We ran r2SCAN on LaAu4In2 [I4/mmm] and found that its asymmetry parameter of the electric field gradient at La is 0.00, its electric field gradient Vzz at In is 0.73 ×10²¹ V/m² and its asymmetry parameter of the electric field gradient at In is 0.00.
We ran r²SCAN+rVV10 on the thallium mercury selenide Tl2Hg3Se4 [C2/c] and found that its asymmetry parameter of the electric field gradient at Tl is 0.98.